Computed values

Task: estimate the DFT-r2SCAN result for Ca3NiP4 (Immm, no. 71).
Answer: product of resistivity and electron mean free path along the least favourable axis 198 ×10⁻¹⁶ Ω m²

Task: estimate the DFT-r2SCAN result for CaLaPdGe2 (C2/m, no. 12).
Answer: product of resistivity and electron mean free path along the least favourable axis 59.6 ×10⁻¹⁶ Ω m²

Task: estimate the DFT-r2SCAN result for In2GaSn3 (C2/m, no. 12).
Answer: product of resistivity and electron mean free path along the least favourable axis 11.5 ×10⁻¹⁶ Ω m²

Q: What does DFT-r2SCAN give for Sc6As2PSe3 (C2/m)?
A: The product of resistivity and electron mean free path along the least favourable axis is 26.7 ×10⁻¹⁶ Ω m².